DFT results

Ag₂C₂La₅ in Pbam, orthorhombic
functional: r2SCAN
Bader volume averaged over La sites: 27.9 Å³
Bader volume averaged over Ag sites: 37.2 Å³
Bader volume averaged over C sites: 15.9 Å³

BaCu2Si2O7 in Pnma, at 600 K
functional: r2SCAN
cubic force at classical thermal amplitudes (% of harmonic): 21
four-phonon scattering as a percentage of all scattering of heat-carrying phonons: 17
Wigner coherence term as a percentage of total κ_L: 32